First-principles data

When the (010) surface plane of barium yttrium nickel oxide BaY2NiO5 (Immm) (terminated by 2 O over BaY2NiO, from the bulk band edges) is calculated with r²SCAN+U, the surface ionisation energy is 5.54 eV. We ran r²SCAN+rVV10 with HSE06 band edges on F(Te) in lanthanum gallium telluride LaGaTe2 (P2_1/m) (site 2e, (x, y, z) = (0.7, 0.25, 0.42), μ limit with the lowest defect E_form) (remark: further charges may be stable) and found that its defect formation energy at mid-gap is 1.85 eV. When the (10-12) surface plane of Zr-Cu-Sn compound Zr5CuSn3 (P6_3/mcm) is calculated with r²SCAN, the γ_surf is 1.63 J m⁻². When the Ba-Mg-Ag-Zn compound Ba2MgAg3Zn4 (P-4m2) is calculated with r²SCAN, the 450 nm reflectance is 61 %, the 550 nm reflectance is 68 %, the 633 nm reflectance is 76 % and the 650 nm reflectance is 77 %. We ran r²SCAN+rVV10 on SO2Cl2(001) surface (Fdd2) (remark: may be polar) and found that its γ_surf is 0.25 J m⁻². When the Nb-Mn-Fe-Sn compound NbMnFeSn (F-43m) is calculated with r²SCAN, the rigidity modulus is 72.0 GPa, the elastic modulus is 183 GPa, the Poisson's coefficient ν is 0.27, the theoretical density is 8.64 g cm⁻³, the modulus of hydrostatic compression is 135 GPa and the universal anisotropic index is 0.69. When the Mg-Ag-In compound Mg2Ag7In2 (Imm2) is calculated with r²SCAN, the L* is 90, the a* value is -1, the CIELAB b* is 2 and the metric chroma C*ab is 3. When Y3Ag4Al2 (C2/m) is calculated with r²SCAN, the interband part of Im ε(ω) at a photon energy of 3 eV is 6.4 and the interband part of Im ε(ω) at a photon energy of 5 eV is 7.1.